crystal; space group; case; method; remark; result
YScIr2 intermetallic; P4/mmm; -; r2SCAN meta-GGA; -; "reflectance trough wavelength 420 nm; R_min at the reflectivity dip 32 %"
SrCaIrGa intermetallic; R3m; -; r2SCAN+rVV10; -; calculated monolayer band gap 0.00 eV
copper magnesium vanadium oxide (CuMgVO4); Cmcm; zinc substitutional on copper (Zn_Cu); r2SCAN with HSE06 band edges; further charges may be stable; "number of unpaired electrons in the +1 charge state 0.00; number of unpaired electrons in the 0 charge state 1"
MoC(10-10) (P-6m2) grown on NbO(110) (Pm-3m); -; -; r2SCAN+rVV10; -; "work of separation per unit area 2.38 J/m^2; shortest interatomic distance across the interface 2.12 Å; CPD 2.79 eV"
strontium ruthenium rhodium silicide (Sr2RuRhSi2); P-4m2; -; r2SCAN meta-GGA; -; "hyperbolic spectral bandwidth Δ(ħω) 0.00 eV; average interband ε₂ between 800 and 2500 nm 18"
Mg2Ag2Au; C2/m; -; r2SCAN meta-GGA; -; incompressibility 85 GPa
NbZnGaAl intermetallic; I-4m2; -; r2SCAN meta-GGA; metallic, and in good metals electrons carry most of the heat; "B/G 1.59; longitudinal sound velocity 6.02 km s⁻¹; transverse speed of sound 3.52 km s⁻¹; average sound velocity 3.90 km s⁻¹; Debye temp. 464 K; κL,min 1.2 W/m-K"
aluminum tungsten oxide (Al2WO6); P4_2/mnm; p-type carriers; HSE06 + SOC; -; "maximum PF/τ at room temperature 5.4 ×10¹⁰ W/(m K² s); maximum PF/τ at 600 K 14 ×10¹⁰ W/(m K² s); maximum PF/τ at 900 K 24 ×10¹⁰ W/(m K² s)"